Formula, Space group, System, Functional, Result, measured
hafnium(IV) selenide, #166, -, r2SCAN and r2SCAN+rVV10, static relative permittivity 32.7, "HfSe2 (CdI2 type, P-3m1): static permittivity = 38.2 (in the basal plane, 298 K, from oscillator fit to reflectance, infrared reflectance)"
C-type lutetium(III) oxide, -, "Ce at the Lu position, 8a site at (0, 0, 0)", HSE06, "zero-phonon transition energy for hole capture by the q = 0 defect 2.99 eV; structural relaxation energy after a defect of charge 0 captures a hole 1.17 eV; average phonon energy for hole capture in charge state 0 66 meV; HR factor S, lower limit (h⁺ capture, charge state 0) 17.7; classical activation barrier to radiationless hole capture at a centre of charge 0 0.71 eV; peak photon energy emitted if hole capture by the 0 charge state is radiative 1.82 eV", -